Computed values

| Formula | Symmetry | Functional | Thermopower S (undoped, T = 900 K) [μV K⁻¹] |
|---|---|---|---|
| BaCu₂SiS₄ | I222, orthorhombic | r2SCAN with spin–orbit coupling | -194 |